Computed values

Task: estimate the MACE-MPA-0 (machine-learned potential) result for Ir3Rh (C2/m).
Answer: unit-cell volume (8 atoms) 114.3 Å³

Q: What does PET-OMat-S (machine-learned potential) give for Ag1 Ca2 Pt3 (R-3m)?
A: The unit-cell volume (hexagonal axes, Z = 3) is 355.3 Å³.

Q: What does r²SCAN give for CsK2As7 (Cc)?
A: The unit-cell volume (Z = 4) is 1370 Å³.

Q: What does r2SCAN+rVV10 give for As1 Nb3 Te3 (P6_3/m)?
A: The unit-cell volume (14 atoms) is 336.3 Å³.

Task: estimate the r2SCAN+rVV10 result for Au1 Hg2 Rh3 Y2 (P-4m2).
Answer: unit-cell volume 146.8 Å³ and number of atoms in the cell 8

Q: What does SevenNet-l3i5 (machine-learned potential) give for stishovite (silicon dioxide) (P4_2/mnm)?
A: The unit-cell volume (6 atoms) is 48.25 Å³.

Q: What does HSE06 give for Ni1 O6 S1 Sr1 (P312)?
A: The unit-cell volume (Z = 1) is 101.9 Å³.